r2SCAN+D3(BJ) predicts that Se [C222$_1$, no. 20] (remark: doubtful: it relaxed to a cell whose proportions differ from the given one's by over 8%) has a unit-cell volume (8 atoms) of 231.5 Å³. CHGNet 0.3.0 (machine-learned potential) gives AlRuLa$_2$O$_6$ [P4/mmm, no. 123] a unit-cell volume of 119.2 Å³, a number of formula units Z of 1 and a volume per atom of 11.92 Å³. PBEsol gives TiMoN2 [Pmmn] a unit-cell volume of 75.76 Å³ and a number of formula units Z of 2. PET-OMat-S (machine-learned potential) predicts that Al$_5$ZnLu$_6$ [Cmmm, no. 65] has a unit-cell volume of 521.1 Å³ and a number of formula units Z of 2.